MgS [R3m] / r2SCAN shifted to the HSE06 gap / refractive index in the long-wavelength limit: 1.97 / high-frequency relative permittivity: 3.87 / index of refraction at 589 nm: 2.02 / birefringence Δn at long wavelengths: 0.011 / Δn at 589 nm: 0.014 / Abbe no.: 25; vs observed: MgS (Fm-3m): refractive index 2.271 (at 589 nm, 298 K); MgS (rock-salt, Fm-3m): electronic permittivity 5.11
RbTl₂HoBr₆ [R3] / r2SCAN+rVV10 shifted to the HSE06 gap / refractive index in the long-wavelength limit: 1.88 / high-frequency relative permittivity: 3.54 / index of refraction at 589 nm: 1.94 / birefringence Δn at long wavelengths: 0.039 / Δn at 589 nm: 0.045 / Abbe no.: 22
LiNpSeS [R3m] / r2SCAN shifted to the HSE06 gap / refractive index in the long-wavelength limit: 2.73 / high-frequency relative permittivity: 7.45 / index of refraction at 589 nm: 2.50 / birefringence Δn at long wavelengths: 0.640 / Δn at 589 nm: 0.414 / direct absorption onset at α = 1 μm⁻¹: 1.42 eV
Ba4OCl6 [P63mc] / r2SCAN+rVV10 shifted to the HSE06 gap / refractive index in the long-wavelength limit: 1.75 / high-frequency relative permittivity: 3.05 / index of refraction at 589 nm: 1.77 / birefringence Δn at long wavelengths: 0.002 / Δn at 589 nm: 0.002 / Abbe no.: 46
CsSn₂VBr₈ [P1̄] / r2SCAN+U+rVV10 shifted to the HSE06 gap / refractive index in the long-wavelength limit: 2.09 / high-frequency relative permittivity: 4.37 / index of refraction at 589 nm: 2.29 / birefringence Δn at long wavelengths: 0.114 / Δn at 589 nm: 0.365 / direct absorption onset at α = 1 μm⁻¹: 2.02 eV
Na₂SrThO₄ [P2/m] / r2SCAN shifted to the HSE06 gap / refractive index in the long-wavelength limit: 1.81 / high-frequency relative permittivity: 3.27 / index of refraction at 589 nm: 1.84 / birefringence Δn at long wavelengths: 0.098 / Δn at 589 nm: 0.106 / Abbe no.: 38
Li₄MnCr₃O₈ [C2/m] / r2SCAN+U shifted to the HSE06 gap / refractive index in the long-wavelength limit: 2.04 / high-frequency relative permittivity: 4.14 / index of refraction at 589 nm: 2.09 / birefringence Δn at long wavelengths: 0.189 / Δn at 589 nm: 0.211 / Abbe no.: 25
K₃Zn₂NiF₉ [P3̄m1] / r2SCAN+U shifted to the HSE06 gap / refractive index in the long-wavelength limit: 1.49 / high-frequency relative permittivity: 2.21 / index of refraction at 589 nm: 1.50 / birefringence Δn at long wavelengths: 0.001 / Δn at 589 nm: 0.001 / Abbe no.: 87
BaLaON [R3m] / r2SCAN shifted to the HSE06 gap / refractive index in the long-wavelength limit: 2.33 / high-frequency relative permittivity: 5.44 / index of refraction at 589 nm: 2.63 / birefringence Δn at long wavelengths: 0.064 / Δn at 589 nm: 0.199 / direct absorption onset at α = 1 μm⁻¹: 2.13 eV
Cs₄HSeBr [I4mm] / r2SCAN+rVV10 shifted to the HSE06 gap / refractive index in the long-wavelength limit: 1.83 / high-frequency relative permittivity: 3.34 / index of refraction at 589 nm: 1.90 / birefringence Δn at long wavelengths: 0.004 / Δn at 589 nm: 0.009 / Abbe no.: 13
CdZnGeSe₄ [I4̄] / r2SCAN+rVV10 shifted to the HSE06 gap / refractive index in the long-wavelength limit: 2.64 / high-frequency relative permittivity: 6.98 / index of refraction at 589 nm: 2.97 / birefringence Δn at long wavelengths: 0.015 / Δn at 589 nm: 0.021 / direct absorption onset at α = 1 μm⁻¹: 1.92 eV
La₂Sb₂O₇ [P1] / r2SCAN shifted to the HSE06 gap / refractive index in the long-wavelength limit: 2.05 / high-frequency relative permittivity: 4.19 / index of refraction at 589 nm: 2.10 / birefringence Δn at long wavelengths: 0.045 / Δn at 589 nm: 0.050 / Abbe no.: 27
CsNH2SO3 [Pnma] / r2SCAN shifted to the HSE06 gap / refractive index in the long-wavelength limit: 1.56 / high-frequency relative permittivity: 2.43 / index of refraction at 589 nm: 1.57 / birefringence Δn at long wavelengths: 0.022 / Δn at 589 nm: 0.023 / Abbe no.: 75
Sr₃Ce₃NpN₈ [R3̄m] / r2SCAN shifted to the HSE06 gap / refractive index in the long-wavelength limit: 2.55 / high-frequency relative permittivity: 6.48 / index of refraction at 589 nm: 2.75 / birefringence Δn at long wavelengths: 0.320 / Δn at 589 nm: 0.416 / direct absorption onset at α = 1 μm⁻¹: 2.43 eV
Rb₂VO(P₂O₇) [Pnma] / r2SCAN+U shifted to the HSE06 gap / refractive index in the long-wavelength limit: 1.59 / high-frequency relative permittivity: 2.51 / index of refraction at 589 nm: 1.60 / birefringence Δn at long wavelengths: 0.091 / Δn at 589 nm: 0.097 / Abbe no.: 57
NpTeO₆ [R3̄] / r2SCAN shifted to the HSE06 gap / refractive index in the long-wavelength limit: 2.18 / high-frequency relative permittivity: 4.75 / index of refraction at 589 nm: 2.28 / birefringence Δn at long wavelengths: 0.008 / Δn at 589 nm: 0.006 / Abbe no.: 16
Sr₈Ge₃N₄ [Cc] / r2SCAN+rVV10 shifted to the HSE06 gap / refractive index in the long-wavelength limit: 3.03 / high-frequency relative permittivity: 9.20 / index of refraction at 589 nm: 3.64 / birefringence Δn at long wavelengths: 0.169 / Δn at 589 nm: 0.255 / direct absorption onset at α = 1 μm⁻¹: 1.10 eV
Cs₃ErY₂Te₆ [C2/m] / r2SCAN+rVV10 shifted to the HSE06 gap / refractive index in the long-wavelength limit: 2.45 / high-frequency relative permittivity: 6.02 / index of refraction at 589 nm: 2.72 / birefringence Δn at long wavelengths: 0.098 / Δn at 589 nm: 0.181 / direct absorption onset at α = 1 μm⁻¹: 2.86 eV
La3GaSe6 [Cmc21] / r2SCAN+rVV10 shifted to the HSE06 gap / refractive index in the long-wavelength limit: 2.56 / high-frequency relative permittivity: 6.57 / index of refraction at 589 nm: 2.77 / birefringence Δn at long wavelengths: 0.061 / Δn at 589 nm: 0.078 / direct absorption onset at α = 1 μm⁻¹: 2.72 eV
Ag₂ScAsSe₄ [Imma] / r2SCAN shifted to the HSE06 gap / refractive index in the long-wavelength limit: 4.04 / high-frequency relative permittivity: 16.3 / index of refraction at 589 nm: 5.57 / birefringence Δn at long wavelengths: 0.235 / Δn at 589 nm: 0.239 / direct absorption onset at α = 1 μm⁻¹: 1.24 eV
LaHPo [P6̄m2] / r2SCAN shifted to the HSE06 gap / refractive index in the long-wavelength limit: 2.98 / high-frequency relative permittivity: 8.87 / index of refraction at 589 nm: 3.37 / birefringence Δn at long wavelengths: 0.177 / Δn at 589 nm: 0.201 / direct absorption onset at α = 1 μm⁻¹: 2.54 eV
Fr₂BrCl [R3̄m] / r2SCAN+rVV10 shifted to the HSE06 gap / refractive index in the long-wavelength limit: 1.64 / high-frequency relative permittivity: 2.68 / index of refraction at 589 nm: 1.66 / birefringence Δn at long wavelengths: 0.002 / Δn at 589 nm: 0.002 / Abbe no.: 41
Cu₆MnTaSe₈ [F4̄3m] / r2SCAN shifted to the HSE06 gap / refractive index in the long-wavelength limit: 3.21 / high-frequency relative permittivity: 10.3 / index of refraction at 589 nm: 2.81 / direct absorption onset at α = 1 μm⁻¹: 0.78 eV / calculated blueshift of the absorption onset from the bandgap: 0.20 eV / direct absorption onset at α = 10 μm⁻¹: 1.17 eV
K₂CaP₂O₇ [P2₁/c] / r2SCAN shifted to the HSE06 gap / refractive index in the long-wavelength limit: 1.57 / high-frequency relative permittivity: 2.45 / index of refraction at 589 nm: 1.58 / birefringence Δn at long wavelengths: 0.020 / Δn at 589 nm: 0.021 / Abbe no.: 78
K₂LiPO₄ [C2/m] / r2SCAN shifted to the HSE06 gap / refractive index in the long-wavelength limit: 1.56 / high-frequency relative permittivity: 2.43 / index of refraction at 589 nm: 1.57 / birefringence Δn at long wavelengths: 0.009 / Δn at 589 nm: 0.009 / Abbe no.: 78
Mn(H₂PO₄)₂·2H₂O [P2₁/c] / r2SCAN+U+rVV10 shifted to the HSE06 gap / refractive index in the long-wavelength limit: 1.56 / high-frequency relative permittivity: 2.43 / index of refraction at 589 nm: 1.57 / birefringence Δn at long wavelengths: 0.053 / Δn at 589 nm: 0.054 / Abbe no.: 82
Na₂PbP₂O₇ [P1̄] / r2SCAN shifted to the HSE06 gap / refractive index in the long-wavelength limit: 1.72 / high-frequency relative permittivity: 2.95 / index of refraction at 589 nm: 1.74 / birefringence Δn at long wavelengths: 0.016 / Δn at 589 nm: 0.019 / Abbe no.: 43
Rb3K3SrI8 [R-3m] / r2SCAN shifted to the HSE06 gap + SOC / refractive index in the long-wavelength limit: 1.71 / high-frequency relative permittivity: 2.93 / index of refraction at 589 nm: 1.75 / birefringence Δn at long wavelengths: 0.002 / Δn at 589 nm: 0.003 / Abbe no.: 26
Tl₂AtBr [R3̄m] / r2SCAN shifted to the HSE06 gap + SOC / refractive index in the long-wavelength limit: 2.59 / high-frequency relative permittivity: 6.73 / index of refraction at 589 nm: 3.11 / birefringence Δn at long wavelengths: 0.034 / Δn at 589 nm: 0.110 / direct absorption onset at α = 1 μm⁻¹: 1.82 eV
Ba₂(OH)₂ICl [P3m1] / r2SCAN shifted to the HSE06 gap / refractive index in the long-wavelength limit: 1.74 / high-frequency relative permittivity: 3.03 / index of refraction at 589 nm: 1.77 / birefringence Δn at long wavelengths: 0.023 / Δn at 589 nm: 0.023 / Abbe no.: 34
Ra₂CmO₄ [Pbam] / r2SCAN shifted to the HSE06 gap / refractive index in the long-wavelength limit: 2.12 / high-frequency relative permittivity: 4.50 / index of refraction at 589 nm: 2.00 / birefringence Δn at long wavelengths: 0.143 / Δn at 589 nm: 0.498 / direct absorption onset at α = 1 μm⁻¹: 1.78 eV
AgGaSnSe₄ [I4̄] / r2SCAN+rVV10 shifted to the HSE06 gap / refractive index in the long-wavelength limit: 2.73 / high-frequency relative permittivity: 7.46 / index of refraction at 589 nm: 3.14 / birefringence Δn at long wavelengths: 0.042 / Δn at 589 nm: 0.005 / direct absorption onset at α = 1 μm⁻¹: 1.78 eV